Simulation summary

## NaLuCu2P2 (P-3m1, trigonal)
DFT-r2SCAN results
450 nm reflectance: 36 %
550 nm reflectance: 47 %
633 nm reflectance: 44 %
650 nm reflectance: 43 %

## Ti2CuSi2 (C2/m, monoclinic)
DFT-r2SCAN results
450 nm reflectance: 46 %
550 nm reflectance: 48 %
633 nm reflectance: 50 %
650 nm reflectance: 50 %

## Sr3Ag9Al2 (Immm, orthorhombic)
DFT-r2SCAN results
450 nm reflectance: 72 %
550 nm reflectance: 75 %
633 nm reflectance: 74 %
650 nm reflectance: 74 %

## HfMnB4 (P6/mmm, hexagonal)
DFT-r2SCAN results
450 nm reflectance: 46 %
550 nm reflectance: 52 %
633 nm reflectance: 51 %
650 nm reflectance: 51 %